Compound & Functional & Remark & κAF at 300 K [W m-1 K-1] & α(300 K) [mm²/s] \\
\hline
melt-quenched amorphous In0.32Sn0.28Zn0.2Zr0.2O1.64 & r2SCAN+rVV10 & a learned potential made the glass; this method failed its lab check; its conductivities tend to be low & 0.858 & 0.339 \\
melt-quenched amorphous Ge15Sb54Se31 & r2SCAN+rVV10 & a learned potential made the glass; this method failed its lab check; its conductivities tend to be low & 0.161 & 0.121 \\
amorphous Hf90Ba10 oxide & r2SCAN+rVV10 & a learned potential made the glass; this method failed its lab check; its conductivities tend to be low & 0.770 & 0.321 \\
melt-quenched amorphous Zr0.51La0.26Ti0.12Si0.11O1.87 & r2SCAN+rVV10 & a learned potential made the glass; this method failed its lab check; its conductivities tend to be low & 0.829 & 0.359 \\